DFT results

compound & symmetry & method & result \\
\hline
Sb$_{3}$AsO$_{6}$ & P2$_{1}$ & r²SCAN+rVV10 & cell volume V 324.6 Å³; number of atoms in the cell 20 \\
LiCl & I4/mmm & DFT (LDA) & volume of the conventional unit cell (8 atoms) 147.5 Å³ \\
CaPtGe$_{3}$ & I4mm & DFT (r2SCAN) & unit-cell volume (10 atoms) 198.0 Å³; volume per atom 19.80 Å³ \\
LaSbTe & P4/nmm & DFT (PBEsol) & conventional cell volume (6 atoms) 180.3 Å³ \\
LuYbAl$_{2}$O$_{6}$ & P$\bar{3}$m1 & MACE-MPA-0 (machine-learned potential) & unit cell volume (10 atoms) 116.5 Å³; volume per atom 11.65 Å³ \\
Li$_{2}$SiTeO$_{6}$ & C2 & r²SCAN+rVV10 & unit cell volume (Z = 4) 400.0 Å³; volume per atom 10.00 Å³ \\
PbTiS$_{3}$ & Pm$\bar{3}$m & DFT (LDA) & cell volume V (Z = 1) 101.5 Å³ \\
rock-salt MgSe & Fm-3m & r²SCAN+D3(BJ)-ATM & unit-cell volume 161.4 Å³; number of formula units Z 4; volume per atom 20.17 Å³ \\
Ag$_{6}$Zn$_{12}$Al & R$\bar{3}$ & DFT (r2SCAN) & conventional cell volume (hexagonal axes) 881.8 Å³; number of formula units Z 3 \\
AgCu$_{2}$Sn & P4mm & DFT (r2SCAN) & unit cell volume 65.04 Å³; number of atoms in the cell 4 \\
YBr3 & Pmmn & SevenNet-l3i5 (machine-learned potential) & conventional cell volume (Z = 2) 317.0 Å³ \\
SrAs$_{2}$O$_{6}$ & P$\bar{3}$1m & DFT (PBE) & volume of the unit cell 117.8 Å³; number of atoms in the cell 9 \\